## La2BiO2 (I4/mmm), +1.6% biaxial strain in the (001) plane, other dimensions held
HSE06 results
lowest Γ-point phonon frequency excluding acoustic modes (imaginary reported as negative): 50.85 cm⁻¹

## TiHfNbC$_{3}$ (Imm2)
PBEsol results
lowest Γ-point phonon frequency excluding acoustic modes (imaginary reported as negative): 182.1 cm⁻¹
total EPC strength λ: 0.488
300 K electron mean free path: 6.582 nm

## HfZrGeSe6 (P3m1)
PET-OMat-S (machine-learned potential) results
lowest Γ-point phonon frequency excluding acoustic modes (imaginary reported as negative): -34.53 cm⁻¹

## In3Ga5N8 (P3m1)
r2SCAN results
lowest Γ-point phonon frequency excluding acoustic modes (imaginary reported as negative): 43.18 cm⁻¹
average κ$_{L}$ at 300 K: 57.84 W/mK
κ$_{L}$ (⊥ c, 300 K): 71.70 W/mK
lattice thermal conductivity κ$_{L}$ along c at 300 K: 30.12 W/mK
mean κ$_{lat}$ of the monoisotopic crystal at T = 300 K: 61.83 W/mK

## NaLiZrSe$_{3}$ (C2/m), +1.6% (001) biaxial strain, out-of-plane dimension fixed
PET-MAD-S 1.6 (machine-learned potential) results
lowest Γ-point phonon frequency excluding acoustic modes (imaginary reported as negative): 50.96 cm⁻¹

## BiCuO$_{4}$ (Cmmm), (001) in-plane biaxial strain of -1%
r2SCAN results
lowest Γ-point phonon frequency excluding acoustic modes (imaginary reported as negative): 117.8 cm⁻¹

## CuCdAs (P6$_{3}$mc), same cell size and shape as CuZnAs
PBEsol results
lowest Γ-point phonon frequency excluding acoustic modes (imaginary reported as negative): -43.29 cm⁻¹

## RbCaSbI$_{6}$ (P312)
PBEsol results
lowest Γ-point phonon frequency excluding acoustic modes (imaginary reported as negative): 11.37 cm⁻¹
relative permittivity ε$_{r}$ (electronic contribution, averaged over directions): 4.145
n$_{∞}$ (orientational average): 2.036
birefringence Δn (n$_{e}$ − n$_{o}$): -0.190

## In$_{2}$Ga$_{4}$NP$_{4}$As (P1), (100) in-plane biaxial strain of -1%
HSE06 results
lowest Γ-point phonon frequency excluding acoustic modes (imaginary reported as negative): 69.19 cm⁻¹

## CaMnF6 (R-3m), on the lattice of SrMnF6
N12 results
lowest Γ-point phonon frequency excluding acoustic modes (imaginary reported as negative): -109.9 cm⁻¹

## Tl2GeClBr3 (Immm)
PBEsol results
lowest Γ-point phonon frequency excluding acoustic modes (imaginary reported as negative): -28.73 cm⁻¹

## In$_{3}$BN$_{2}$P$_{2}$ (P$\bar{4}$m2), (001) in-plane biaxial strain of -0.75%
r2SCAN results
lowest Γ-point phonon frequency excluding acoustic modes (imaginary reported as negative): 71.67 cm⁻¹

## RbCdBiBr$_{3}$Cl$_{3}$ (P1)
SOGGA results
lowest Γ-point phonon frequency excluding acoustic modes (imaginary reported as negative): 25.09 cm⁻¹

## Fr2NbSeCl5 (I4mm), +3% uniaxial strain along [001]
PBEsol results
lowest Γ-point phonon frequency excluding acoustic modes (imaginary reported as negative): 31.42 cm⁻¹
relative permittivity ε$_{r}$ (electronic contribution, averaged over directions): 3.567
n$_{∞}$ (orientational average): 1.889
birefringence Δn (n$_{e}$ − n$_{o}$): 0.085

## HfTiO (P3m1), same cell size and shape as HfZrO
r2SCAN results
lowest Γ-point phonon frequency excluding acoustic modes (imaginary reported as negative): 103.7 cm⁻¹

## Al3Ga2PAs4 (Imm2), at 2 GPa
N12 results
lowest Γ-point phonon frequency excluding acoustic modes (imaginary reported as negative): 62.13 cm⁻¹

## GdCuOSe (P4/nmm), +2.25% strain along [100], no Poisson relaxation
r2SCAN results
lowest Γ-point phonon frequency excluding acoustic modes (imaginary reported as negative): 47.16 cm⁻¹

## VTiB2 (Amm2), at 10 GPa
r2SCAN results
lowest Γ-point phonon frequency excluding acoustic modes (imaginary reported as negative): 320.5 cm⁻¹

## GeSn2S6 (R-3)
r²SCAN+D3(BJ) results
lowest Γ-point phonon frequency excluding acoustic modes (imaginary reported as negative): 73.86 cm⁻¹

## In$_{3}$BN$_{2}$As$_{2}$ (Cm), same cell size and shape as Ga$_{3}$BN$_{2}$As$_{2}$
PET-MAD-S 1.6 (machine-learned potential) results
lowest Γ-point phonon frequency excluding acoustic modes (imaginary reported as negative): 47.40 cm⁻¹

## Fe$_{3}$Al$_{2}$Sn (P$\bar{3}$m1)
PET-OMat-S (machine-learned potential) results
lowest Γ-point phonon frequency excluding acoustic modes (imaginary reported as negative): 147.3 cm⁻¹

## VPd$_{2}$Pt (P4/mmm), (100) in-plane biaxial strain of -1.6%
r2SCAN results
lowest Γ-point phonon frequency excluding acoustic modes (imaginary reported as negative): 117.4 cm⁻¹

## MgSc2Rh (P4mm), at 6 GPa
CHGNet 0.3.0 (machine-learned potential) results
lowest Γ-point phonon frequency excluding acoustic modes (imaginary reported as negative): 102.3 cm⁻¹

## NbMoVCrC$_{2}$ (P4mm)
HSE06 results
lowest Γ-point phonon frequency excluding acoustic modes (imaginary reported as negative): 167.3 cm⁻¹